Calculated properties

* Na₂ErSbTe₄ [P2/m]: hybrid DFT (HSE06) (remark: 4f levels left out) theoretical minimum direct energy gap 1.69 eV, theoretical Eg (with SOC) 1.33 eV, theoretical minimum vertical band gap in the presence of SOC 1.51 eV
* MgGa2Br8 [C2/c]: r2SCAN+rVV10 theoretical minimum direct energy gap 3.53 eV
* Mn₄(PO₄)₃ [P1̄]: r2SCAN+U theoretical minimum direct energy gap 0.75 eV
* CdAuS₂ [P1̄]: r2SCANh theoretical minimum direct energy gap 1.50 eV, mass density 7.00 g/cm³, energy relative to competing phases 101 meV atom⁻¹